compound	space group	system	expt.	functional	electron-phonon resistivity at 300 K [micro-ohm cm]
rock-salt zirconium nitride	Fm3̄m	at a pressure of 16 GPa	ZrN (fcc, Fm-3m) at ambient pressure: resistivity = 21 μΩ cm	r2SCAN meta-GGA	11